Calculated properties

Q: What does DFT (r2SCAN) give for ScMgRhPd (F-43m)?
A: The formation energy relative to the convex hull is 52 meV atom⁻¹, the atomization energy per atom is 4.66 eV per atom, the N(E_F) is 0.46 per eV per atom, the unrenormalised electronic heat capacity coefficient is 4.32 mJ/(mol K²) and the mass density is 7.17 g/cm^3.